crystal & symmetry & case & method & lowest optical phonon frequency at Γ (imaginary shown as negative) [cm⁻¹] \\
\hline
2H-tungsten ditelluride & P6$_3$/mmc, hexagonal & -1.6% [0001] uniaxial strain & rVV10 & 23.43 \\